AmMnBa₃S₆ (space group R3̄c) / r2SCAN+rVV10 / magnetization M: 0.91 μ_B/atom
PtBa₃O₆ (space group C2/m) / r2SCAN meta-GGA / magnetization M: 0.20 μ_B/atom
GeMoO₄ (space group C2/m) / HSE06 hybrid DFT / calculated VBM–CBM gap: 1.33 eV
SnInAgTe₄ (space group I4̄) / r2SCAN+rVV10 / lattice vibrational free energy at 50 K: 17 meV per atom / lattice vibrational free energy at 100 K: 9 meV per atom / lattice vibrational free energy at 200 K: -23 meV per atom / lattice vibrational free energy at 298 K: -66 meV per atom / lattice vibrational free energy at 600 K: -243 meV per atom / lattice vibrational free energy at 1000 K: -538 meV per atom